DFT results

Ti2Ru4PtAl3 (space group R3m, rhombohedral) by PET-OMat-S (machine-learned potential) => unit cell volume (hexagonal axes, Z = 3) 423.4 Å³, volume per atom 14.11 Å³
V3Nb2Cr2 (space group C2/m, monoclinic) by MACE-MPA-0 (machine-learned potential) => cell volume V (14 atoms) 200.0 Å³
LaGaAl3 (space group I4mm, tetragonal) by PET-MAD-S 1.6 (machine-learned potential) => unit-cell volume (Z = 2) 204.4 Å³, volume per atom 20.44 Å³
Hf2ZnB2 (space group P-6m2) by r²SCAN => unit-cell volume 68.90 Å³, number of atoms in the cell 5, volume per atom 13.78 Å³
CoTi2Si2 (space group C2/m, monoclinic) by r²SCAN => cell volume 274.8 Å³, number of atoms in the cell 20, volume per atom 13.74 Å³
WC-type tungsten mononitride by PET-OMAD-S (machine-learned potential) => unit cell volume 20.21 Å³, number of formula units Z 1
KNiVS4 (space group P42/mnm, tetragonal) by r²SCAN+rVV10 => unit cell volume (Z = 4) 677.3 Å³, volume per atom 24.19 Å³
CaNiAu (space group Imma, orthorhombic) by r²SCAN => cell volume (Z = 4) 215.2 Å³
Co2OsGe2As4 (space group P21/c, monoclinic) by r²SCAN => unit cell volume 284.0 Å³, number of formula units Z 2, volume per atom 15.78 Å³
cubic perovskite BaMoO3 (space group Pm-3m, cubic) by PW91+U => conventional cell volume (5 atoms) 67.67 Å³, volume per atom 13.53 Å³
Ga4TeSeS2 (space group P3m1, trigonal) by LDA => unit cell volume 190.0 Å³, number of atoms in the cell 8
CuPt-ordered Ga2AsSb (space group R3m) by PET-OMat-S (machine-learned potential) => unit cell volume (hexagonal axes) 322.9 Å³, number of formula units Z 3
K3AuSe2 (space group R-3c) by PET-OMAD-S (machine-learned potential) => cell volume V (hexagonal axes, Z = 6) 1226 Å³, volume per atom 34.04 Å³
Ni2Se3 (space group R-3c) by PBEsol => cell volume (hexagonal axes, Z = 6) 501.4 Å³
stibiocolumbite (NbSbO4) by PBE0 => unit cell volume 329.0 Å³, number of formula units Z 4
K4InBr4Cl (space group I4/m, tetragonal) by PET-OMAD-S (machine-learned potential) => conventional cell volume 681.4 Å³, number of formula units Z 2
ZnSiF6 (zinc hexafluorosilicate) (space group P-31c, trigonal) by r²SCAN => volume of the unit cell (16 atoms) 171.4 Å³, volume per atom 10.71 Å³
Ca7Mg4NiO12 (space group P3m1) by PBE0 => cell volume V 284.4 Å³, number of atoms in the cell 24, volume per atom 11.85 Å³
BaBiSbO4 (space group C2/m, monoclinic) by r²SCAN+D3(BJ) => unit cell volume 561.8 Å³, number of atoms in the cell 28, volume per atom 20.06 Å³
CO2 (carbon dioxide) (space group Pbcn, orthorhombic) by LDA => conventional cell volume (12 atoms) 149.4 Å³, volume per atom 12.45 Å³
In3O3F2 (space group C2/m, monoclinic) by HSE06 => cell volume V 1084 Å³, number of atoms in the cell 64
ZnPuF6·3H2O (space group C2/c, monoclinic) by r²SCAN => unit cell volume (68 atoms) 656.9 Å³, volume per atom 9.660 Å³
EuZn (space group P4/mmm, tetragonal) by PET-OMat-S (machine-learned potential) => volume of the conventional unit cell (Z = 1) 52.70 Å³
Cu3Ga (space group Pm-3m, cubic) by AM05 => unit cell volume (Z = 1) 48.13 Å³, volume per atom 12.03 Å³